Computed values

monoclinic CuBeGaSe₃ (Cm), electrons in the conduction band by r2SCAN with spin–orbit coupling → max. power factor/τ (Seebeck magnitude ≥ 100 μV/K, T = 300 K) 4.7 ×10¹⁰ W/(m K² s)